tetragonal La$_4$BiTe$_7$ [P-4m2, no. 115] | r2SCAN+rVV10 (remark: metallic, and in good metals electrons carry most of the heat) | B/G: 1.95 | longitudinal elastic wave velocity (v$_l$): 3.70 km s⁻¹ | transverse elastic wave velocity v$_t$: 2.04 km s⁻¹ | average sound velocity: 2.28 km s⁻¹ | Debye temperature (Θ$_D$): 214 K | lower limit of lattice thermal conductivity: 0.43 W m⁻¹ K⁻¹
tetragonal Sc$_6$C$_2$Sb$_3$ [I4/mmm, no. 139] | r²SCAN (remark: metallic, and in good metals electrons carry most of the heat) | B/G: 1.65 | longitudinal elastic wave velocity (v$_l$): 5.63 km s⁻¹ | transverse elastic wave velocity v$_t$: 3.26 km s⁻¹ | average sound velocity: 3.62 km s⁻¹ | Debye temperature (Θ$_D$): 391 K | lower limit of lattice thermal conductivity: 0.89 W m⁻¹ K⁻¹
tetragonal Ca$_2$MgRh$_4$Ga$_3$ [P-4m2, no. 115] | r²SCAN (remark: metallic, and in good metals electrons carry most of the heat) | B/G: 3.36 | longitudinal elastic wave velocity (v$_l$): 4.72 km s⁻¹ | transverse elastic wave velocity v$_t$: 2.18 km s⁻¹ | average sound velocity: 2.45 km s⁻¹ | Debye temperature (Θ$_D$): 277 K | lower limit of lattice thermal conductivity: 0.73 W m⁻¹ K⁻¹
orthorhombic Mg$_2$PtO$_4$ [Imma, no. 74] | r²SCAN | B/G: 2.48 | longitudinal elastic wave velocity (v$_l$): 6.03 km s⁻¹ | transverse elastic wave velocity v$_t$: 3.09 km s⁻¹ | average sound velocity: 3.46 km s⁻¹ | Debye temperature (Θ$_D$): 462 K | lower limit of lattice thermal conductivity: 1.4 W m⁻¹ K⁻¹